First-principles data

PtHf2MoO6 [Cmmm, No. 65]
functional: r²SCAN
crystallographic density Dx: 9.84 g cm⁻³
cohesive energy (E_coh): 6.41 eV per atom